Simulation summary

compound & symmetry & case & method & remark & result \\
\hline
Li2VN2 & P42/nmc & double counting: following, bands: r2scan, kelvin: 600 & r2SCAN+DMFT at 600 K & - & magnetic-ion contribution to the states at the poorer edge of the DMFT gap (0 if there is no gap or a wide band sets it) 0.00 % \\
AlIn$_{3}$O$_{4}$Cl$_{4}$ & Fmm2, #42 & - & SevenNet-0+D3(BJ) (machine-learned potential) & - & E$_{form}$ -1.74 eV atom⁻¹ \\
C$_{2}$NiPu & Amm2 & - & r2SCAN & - & Pu 6d partial density of states at the Fermi level per eV per Pu atom 0.33; Pu 5f partial density of states at the Fermi level per eV per Pu atom 1.03; Ni 3d partial density of states at the Fermi level per eV per Ni atom 0.23; C 2p partial density of states at the Fermi level per eV per C atom 0.093 \\
NiZr$_{5}$ & P4/mmm & - & r2SCAN & - & unscreened plasma frequency 3.79 eV; v$_{F}$,rms 3.45 ×10⁵ m/s; ρλ 12.9 ×10⁻¹⁶ Ω m²; smallest intraband plasma frequency 2.66 eV; largest intraband plasma frequency 4.24 eV; ρλ along the most favorable axis 10.3 ×10⁻¹⁶ Ω m² \\
Ag$_{2}$Rb$_{2}$S$_{4}$Zr & C222 & - & r2SCAN+rVV10 & - & d$_{NN}$(Zr–S) 2.43 Å; d$_{NN}$(Ag–S) 2.57 Å; d$_{NN}$(Rb–S) 3.47 Å \\
C$_{4}$H$_{4}$IN$_{3}$ & Cmce & - & r2SCAN+rVV10 & - & E$_{form}$ 0.00 eV atom⁻¹ \\
AgCl$_{6}$Rb$_{2}$Rh & Fm$\bar{3}$m & - & HSE06 & - & mean atomic volume 25.9 A^3/atom \\
La4AuGaO & Cmcm & - & r2SCAN & - & O quadrupolar coupling magnitude 2.21 MHz; frequency of the uppermost O NQR line 0.662 MHz \\
CaCoNiO$_{9}$P$_{2}$ & Pm & - & r2SCAN+U & - & opposite-spin valence band edge below the VBM 0.20 eV; fully spin-polarised energy range at the bottom of the conduction band 0.07 eV \\
ScPd9Cu2 & P4/mmm & - & r2SCAN & - & ε$_{2}$^inter(3 eV) 11; ε$_{2}$^inter(5 eV) 6.5 \\
MgZrPd2 & Fm-3m & (110) surface, 11.4 Å film & mBEEF & - & density of electronic states g(E) within roughly 0.2 eV on either side of the Fermi level 0.661 states/eV per atom \\
BaCaS$_{4}$Sr$_{2}$ & Cmmm & (001)-plane biaxial strain: -3%, cell clamped out of plane & PBEsol & doubtful & electron band mass 0.39 m_0 \\